Computed values

Calculations on NpB6 (neptunium hexaboride) in Pm-3m with r2SCAN yield a mass per unit volume of 7.25 g/cm3. With HSE06, we obtain for Gd7BiNi8O16 in C2/m a mass per unit volume of 6.51 g/cm3 and a decomposition energy ΔEd (compound minus competing phases) of 186 meV per atom. With r2SCAN, we obtain for Ti6CSe2 in P-62m a mass per unit volume of 5.89 g/cm3, a decomposition energy ΔEd (compound minus competing phases) of 151 meV per atom, a crystal binding energy relative to isolated atoms of 5.26 eV/atom and an electronic density of states at the Fermi level N(EF) of 0.82 per eV per atom. With r2SCAN+rVV10, we obtain for amorphous 80.2SnO2–13.2In2O3–6.6Ga2O3 (mol%) (remark: a learned potential made the glass) a mass density ρm of 6.609 g/cm3, a Young's modulus E of 118.026 GPa, an average cation coordination number of 5.794, a mean bond length ⟨d⟩ of 2.078 Å and a formation energy per atom (E_form) of -1.778 eV/atom. Calculations on YHf2Al6 in P6/mmm with r2SCAN yield a mass per unit volume of 6.091 g/cm3, an average nearest-neighbor distance ⟨dNN⟩ of 2.693 Å, a cell length a of 7.726 Å, a unit-cell parameter c of 3.205 Å and a Hf-site bond length averaged over the 14 nearest neighbours of 3.048 Å. With r2SCAN, we obtain for Sr6SnSiO2 in P4/mmm (1 + 1 superlattice) a mass per unit volume of 4.433 g/cm3, an average nearest-neighbor distance ⟨dNN⟩ of 2.746 Å, a cell length a of 5.091 Å, a unit-cell parameter c of 10.18 Å, an average distance from Sn to its 12 nearest neighbors of 3.626 Å and an average distance from Si to its 12 nearest neighbors of 3.574 Å. Calculations on CsZnPH4Br4 in P21/c with r2SCAN yield a mass per unit volume of 3.40 g/cm3, a decomposition energy ΔEd (compound minus competing phases) of -12 meV per atom and a crystal binding energy relative to isolated atoms of 2.65 eV/atom. Calculations on NbMn3Ni12 in P4/mmm with r2SCAN yield a mass per unit volume of 8.74 g/cm3, a decomposition energy ΔEd (compound minus competing phases) of 12 meV per atom, a crystal binding energy relative to isolated atoms of 4.71 eV/atom and an electronic density of states at the Fermi level N(EF) of 0.52 per eV per atom. Calculations on WReSi4 in P4/mmm with r2SCAN yield a mass per unit volume of 10.09 g/cm3, a decomposition energy ΔEd (compound minus competing phases) of 103 meV per atom, a crystal binding energy relative to isolated atoms of 5.94 eV/atom and an electronic density of states at the Fermi level N(EF) of 0.31 per eV per atom. Calculations on CaFeScO4 in Pmc21 with r2SCAN+U yield a mass per unit volume of 4.34 g/cm3 and a decomposition energy ΔEd (compound minus competing phases) of 14 meV per atom. With r2SCAN, we obtain for Cu3Cr(PO4)4 in Pm a mass per unit volume of 3.62 g/cm3. With r2SCAN+rVV10, we obtain for amorphous 32.8In2O3–54SnO2–13.1Ga2O3 (mol%) (remark: a learned potential made the glass) a mass density ρm of 6.486 g/cm3, a Young's modulus E of 115.997 GPa, an average cation coordination number of 5.518, a mean bond length ⟨d⟩ of 2.080 Å and a formation energy per atom (E_form) of -1.802 eV/atom. Calculations on LaTh3Fe8Ge8 in P4/mmm with r2SCAN yield a mass per unit volume of 8.64 g/cm3, a decomposition energy ΔEd (compound minus competing phases) of 8 meV per atom, a crystal binding energy relative to isolated atoms of 4.94 eV/atom and an electronic density of states at the Fermi level N(EF) of 0.32 per eV per atom. With r2SCAN, we obtain for Pr2AuP2O in C2/m a mass per unit volume of 7.47 g/cm3. Calculations on Ba4ZrNb9O18 in I4/mmm with r2SCAN yield a mass per unit volume of 6.78 g/cm3, a decomposition energy ΔEd (compound minus competing phases) of -4 meV per atom, a crystal binding energy relative to isolated atoms of 6.73 eV/atom and an electronic density of states at the Fermi level N(EF) of 0.16 per eV per atom. Calculations on NaMoN2 in Pbca with r2SCAN yield a mass per unit volume of 4.10 g/cm3, a decomposition energy ΔEd (compound minus competing phases) of 68 meV per atom, a crystal binding energy relative to isolated atoms of 4.54 eV/atom and an electronic density of states at the Fermi level N(EF) of 0.40 per eV per atom.